First-principles data

CsK2ScP2O8 in P-3m1 (+2.4% uniaxial strain along [11-20], other dimensions held) was studied in DFT-PBEsol (remark: without LO-TO splitting), where its top zone-centre optical mode equals 1131 cm-1.
Sn1 Ti5 in Cmmm was studied in PBEsol+DMFT, where its largest screened d-shell local moment in the paramagnetic phase equals 0.481 μ_B, its largest instantaneous d-shell magnetic moment equals 1.717 μ_B and its mass enhancement factor equals 1.302.
Within DFT-r2SCAN, the N-O pair (Nᵢ–O_N) in Al1 N1 (remark: O_N–N_i(-2) has rearranged away from the named sites) is found to have an Eb for (O_N-Nᵢ)²⁻ formed from O_N⁺ + Nᵢ³⁻ (isolated defects minus complex) of 4.65 eV.
A N dopant on an O site (NO) in Ca1 O4 Zn3 in Cm (Wyckoff site 2a, x = 0.31, y = 0, z = 0.29) was studied in r2SCAN with HSE06 band edges (remark: further charges may be stable), where its zero-phonon line (ZPL) for hole capture at q = -1 equals 1.77 eV, its dFC (hole capture, initial charge state -1) equals 0.54 eV, its average phonon energy for hole capture in charge state -1 equals 40 meV and its lower-bound Huang-Rhys factor for capture of a hole by the defect with charge -1 equals 13.5.
ordered Ba₀.₄Ca₀.₆AlSi in P-6m2 was studied in DFT-r2SCAN, where its shear modulus equals 41.6 GPa, its modulus of elasticity in tension equals 100 GPa, its lateral contraction ratio ν equals 0.20, its ρ equals 3.05 g/cm^3, its hydrostatic bulk modulus equals 51.7 GPa and its A^U equals 0.36.
Al1 Cd1 S1 Sb1 in R3m was studied in r2SCAN+SOC (remark: The undoped crystal's own electrons and holes change the coefficient by 10 μV/K or more up to 10¹⁸ per cm³ at 600 K and up to 10¹⁹ at 900 K, and the second set's often at heavier doping and lower temperature too. Those values hang on the gap, and on giving electrons and holes the same relaxation time. r2SCAN usually makes a gap too narrow. HSE06 gives these bands a gap of 0.83 eV), where its intrinsic S at room temperature (DOS scattering model) equals -613 μV/K, its intrinsic S at T = 600 K (DOS scattering model) equals -368 μV/K and its intrinsic S at T = 900 K (DOS scattering model) equals -276 μV/K.
P1 Te1 Zr1 in P4/nmm was studied in DFT-HSE06, where its computed bandgap energy equals 0.0 eV.
Cs1 S8 Ta4 in R-3m was studied in r2SCAN+rVV10, where its ωp equals 3.69 eV, its rms electron group velocity at EF equals 4.80 ×10⁵ m/s, its electrical resistivity times electron MFP equals 19.2 ×10⁻¹⁶ Ω m², its lowest Drude plasma frequency equals 0.41 eV, its maximum plasma frequency equals 4.50 eV and its figure of merit ρλ along the optimal transport axis equals 12.9 ×10⁻¹⁶ Ω m².
Within TPSS, an I dopant on a Se site (ISe) (site 2 of 2) in ordered PbSe₀.₅Te₀.₅ in P2/m (site fraction 1/6) (remark: doubtful: it includes the strain energy of another functional's geometry) is found to have a substitution energy E_sub of 0.5 eV.
KTlPu2Br8 in P2/m was studied in r2SCAN+rVV10 shifted to the HSE06 gap, where its photon energy at which the direct absorption coefficient reaches 1 μm⁻¹ equals 4.27 eV, its computed onset–gap separation (E_onset − E_gap) equals 1.14 eV, its photon energy at which the direct absorption coefficient reaches 10 μm⁻¹ equals 5.58 eV, its direct absorption coefficient at 589 nm equals 0.00 per μm and its photovoltaic efficiency limit of a 0.5 μm film from direct optical transitions equals 0.5 %.
Holes in Ba2 Br1 N1 in R-3m was studied in HSE06+SOC, where its S (300 K, doping 1e+18 cm⁻³) equals 689 μV/K, its S (300 K, doping 1e+19 cm⁻³) equals 491 μV/K, its S (300 K, doping 1e+20 cm⁻³) equals 296 μV/K and its S (300 K, doping 1e+21 cm⁻³) equals 123 μV/K.
Within DFT-HSE06, a (001)-oriented Cu1 Ni2 surface in I4₁/amd (15.7 Å thick layer) (remark: doubtful: it includes the strain energy of another functional's geometry) is found to have a surface energy σ of 0.1 J/m^2.